First-principles data

Compound	Symmetry	System	Functional	Remark	Result
Mg2ZrSnO6	R3	-	r²SCAN	-	K_0 170 GPa
YScPt4In2	P-6m2	-	r²SCAN	-	wavelength of the dip in reflectivity 530 nm; reflectance at the dip 43 %
KIn3Cr2O8(OH)6	R-3m	-	r²SCAN	-	K_0 42 GPa
LaCu2Al4Si	P4/nmm	-	r²SCAN	-	Al quadrupolar coupling constant C_Q (absolute value) 6.06 MHz; highest Al NQR frequency 1.67 MHz; electric field gradient V_zz at Si -1.36 ×10²¹ V/m²; EFG asymmetry (Si) 0.00
SrS(100)/SiGe(110) interface	-	-	r²SCAN+rVV10	-	ideal work of separation (W_sep) 0.51 J m-2; shortest interatomic distance across the interface 2.29 Å; interfacial dipole -2.43 eV
Cu3POSe3	Cm	(110) surface, ending in half a plane of Se over CuSe	r²SCAN	-	work function Φ 5.3 eV
AgCd2GaSe4	I-42m	Ga-site vacancy	r²SCAN+rVV10 with HSE06 band edges	further charges may be stable	no. of unpaired electrons for defect charge +2 1; no. of unpaired electrons for defect charge 0 1; no. of unpaired electrons for defect charge -2 1; no. of unpaired electrons for defect charge -3 0.00
CrMoO4	C2/c	-	r²SCAN+U	-	spontaneous magnetization 0.65 T